Calculated properties

At the r²SCAN+rVV10 level, Li₂Cr₂P₃O₁₂ (#2) shows a cell volume of 425.2 Å³ and a number of formula units Z of 2.
According to DFT-r2SCAN, PaLuO₄ (#141) has a cell volume (24 atoms) of 301.0 Å³ and a volume per atom of 12.54 Å³.